Task: estimate the r2SCAN+rVV10 result for AlB12H12 (P-1).
Answer: nearest neighbours (B–H) 1.19 Å and nearest neighbours (Al–H) 1.91 Å

Task: estimate the DFT-r2SCAN result for ScNi (Pm-3m).
Answer: nearest neighbours (Sc–Ni) 2.72 Å

Q: What does r2SCAN+rVV10 give for CaLa2N (R-3m)?
A: The nearest neighbours (La–N) is 2.59 Å and the nearest neighbours (Ca–Ca) is 3.78 Å.

Task: estimate the r2SCAN+rVV10 result for Fr2AuCl5 (I4mm).
Answer: nearest neighbours (Au–Cl) 2.32 Å and nearest neighbours (Fr–Cl) 3.60 Å